First-principles data

formula & symmetry & case & functional & remark & result & observed \\
\hline
Au3 Pd3 Zr1 & P6$_{3}$/m & - & DFT-r2SCAN & - & 400–700 nm absorption cross section per volume of a sphere in water in the small-particle limit 14 μm²/μm³; 700–1350 nm absorption cross section per volume of a sphere in water in the small-particle limit 4.3 μm²/μm³ & - \\
ZrFe4Sb & F-43m & - & DFT-r2SCAN & - & real dielectric function ε$_{1}$(633 nm) 7.5; optical dielectric constant (imaginary part, 633 nm) 30 & - \\
As2 Au1 K5 & P6$_{3}$/mmc & p-type transport & HSE06 + spin-orbit coupling & - & thermoelectric power (TEP) at 300 K with doping of 1e+18 per cubic centimetre 736 uV/K; thermoelectric power (TEP) at 300 K with doping of 1e+19 per cubic centimetre 538 uV/K; thermoelectric power (TEP) at 300 K with doping of 1e+20 per cubic centimetre 344 uV/K; thermoelectric power (TEP) at 300 K with doping of 1e+21 per cubic centimetre 156 uV/K & - \\
Cd1 O1 Zr3 & Cmcm & - & DFT-PBEsol & - & calculated band gap 0.00 eV & - \\
beta-calcium metal & - & dilute Sn dopant & DFT-r2SCAN & it replaces Ca & solution energy referenced to the solute's elemental chemical potential -1.28 eV; enthalpy of dissolution per solute atom at saturation 1.02 eV; solute-induced volume change -43.1 Å³ per solute atom & - \\
Bi1 Cs2 La1 Se4 & P2/m & - & DFT-r2SCAN & - & K$_{0}$ 34 GPa & - \\
C$_{12}$H$_{32}$CuF$_{2}$N$_{4}$O$_{4}$ & P$\bar{1}$ & - & r²SCAN+rVV10 & - & opposite-spin valence band edge below the VBM 1.33 eV; energy separation between the spin-up and spin-down conduction band minima 2.49 eV & - \\
Fe1 Mg1 O12 P4 & C2/c & - & r²SCAN+U & - & root-mean-square displacement of magnesium atoms along a at 298 K 0.083 Å; root-mean-square displacement of magnesium atoms along b at 298 K 0.076 Å; rms vibrational amplitude of magnesium in the c direction at 298 K 0.083 Å; root-mean-square displacement of iron atoms along a at 298 K 0.079 Å; root-mean-square displacement of iron atoms along b at 298 K 0.080 Å; rms vibrational amplitude of iron in the c direction at 298 K 0.075 Å & - \\
aluminum rubidium sulfate & P$\bar{3}$m1 & negative charge carriers (e⁻) & HSE06 + spin-orbit coupling & - & thermoelectric power (TEP) at 300 K with doping of 1e+18 per cubic centimetre -408 uV/K; thermoelectric power (TEP) at 300 K with doping of 1e+19 per cubic centimetre -217 uV/K; thermoelectric power (TEP) at 300 K with doping of 1e+20 per cubic centimetre -71 uV/K & - \\
MgF$_{2}$(100)/CsF(100) interface & - & - & r²SCAN+rVV10 & - & work of separation 0.417 J/m²; minimum interfacial distance 1.92 Å; interface dipole potential 2.53 eV & - \\
Ba1 Os2 P2 & I4/mmm & - & DFT-r2SCAN & - & shortest Os–P bond length 2.33 Å; shortest Ba–P bond length 3.45 Å & - \\
strontium metaborate & Pbcn & at a temperature of 300 K & DFT-r2SCAN & - & median group velocity of heat-carrying phonons along the direction of highest thermal conductivity 4.5 km s⁻¹ & - \\
Al4 C2 S1 Se1 & I$\bar{4}$ & - & DFT-HSE06 & - & calculated band gap 2.29 eV & - \\
Ba1 Cu2 O4 & Cmmm & - & DFT-r2SCAN & - & shear elastic modulus 29 GPa; Young's modulus (Y) 76 GPa & - \\
Pnma LaRhO3(110) on P2/c YTaO4(001) & - & - & r²SCAN+rVV10 & - & work of separation 1.41 J/m²; minimum interfacial distance 2.03 Å; interface dipole potential -1.48 eV & - \\
Be4Si3CN8 & C2 & - & DFT-HSE06 & - & calculated band gap 4.91 eV & - \\
Ni2CuIn5 & Imm2 & at 8 GPa & DFT-PBEsol & - & density of states N(E) averaged over approximately E$_{F}$ ± 0.2 eV 0.402 states/eV per atom & - \\
Ta3P6TeO24 & R3 & - & r²SCAN shifted to the HSE06 gap & - & calculated absorption threshold measured from the band-gap energy 0.01 eV; optical absorption edge at 10 μm⁻¹ (direct transitions only) 0.99 eV; direct absorption coefficient at 589 nm 0.00 per μm; η$_{max}$ of an ideal 0.5 μm thick solar cell (direct transitions only) 19.3 % & - \\
Mg2 Sc7 & P$\bar{3}$1m & - & DFT-r2SCAN & - & formation energy per atom 0.05 eV/atom & - \\
Ca2 Mn1 Nb1 O6 & P2$_{1}$/c & - & r²SCAN+U shifted to the HSE06 gap & - & calculated absorption threshold measured from the band-gap energy 0.62 eV; optical absorption edge at 10 μm⁻¹ (direct transitions only) 3.06 eV; direct absorption coefficient at 589 nm 0.00 per μm; η$_{max}$ of an ideal 0.5 μm thick solar cell (direct transitions only) 10.1 % & - \\
RbMoO3(IO3) & Pna21 & Pr on Rb's site, in equilibrium with the phases into which the crystal would decompose & r²SCAN with HSE06 band edges & further charges may be stable & formation energy at the VBM for charge state +2 -1.44 eV; formation energy at the VBM for charge state +1 1.42 eV & - \\
Bi1 O5 P1 V1 & P$\bar{1}$ & - & r²SCAN+U shifted to the HSE06 gap & - & refractive index at 589 nm for light polarized nearly perpendicular to the ab plane 2.10; 589 nm refractive index along an indicatrix axis inclined at 45° to a 2.19; principal refractive index at 589 nm (38° from b) 2.33 & - \\
Al6 O11 Sr2 & Pnnm & V$_\text{Sr}$ migration, ion charge: 2, path: the easiest & r²SCAN on a learned potential's paths & - & migration barrier E$_{m}$ 2.12 eV & - \\
Cu2(OH)3Cl & C2/m & - & DFT-r2SCAN & - & formation energy relative to the convex hull 6 meV/atom; cohesion energy 3.65 eV/atom; calculated density 3.76 g/cm^3 & Cu2(OH)3Cl (atacamite, Pnma): density 3.76 g/cm³ \\